Simulation summary

Q: What does r²SCAN give for ScTa2C3 (space group Immm, orthorhombic)?
A: The density of states at the Fermi level with spin-orbit coupling is 0.23 per eV per atom and the cohesive energy per atom with spin-orbit coupling (SOC) is 7.81 eV per atom.

Q: What does r²SCAN+rVV10 give for Hg2CrTa2S6 (space group C2/m, monoclinic)?
A: The density of states at the Fermi level with spin-orbit coupling is 0.22 per eV per atom.